Mg₂Cd₅In₅ (C2/m)
functional: phonons alone in r²SCAN, at 300 K
mean free path of conduction electrons at 300 K with the r2SCAN meta-GGA: 8.2 nm

α-WB
functional: phonons alone in r²SCAN, at 300 K
mean free path of conduction electrons at 300 K with the r2SCAN meta-GGA: 7.6 nm

TaV₂C (Cmcm)
functional: phonons alone in r²SCAN, at 300 K
mean free path of conduction electrons at 300 K with the r2SCAN meta-GGA: 10.5 nm

NiP3 (Im-3)
functional: phonons alone in r²SCAN, at 300 K
mean free path of conduction electrons at 300 K with the r2SCAN meta-GGA: 3.7 nm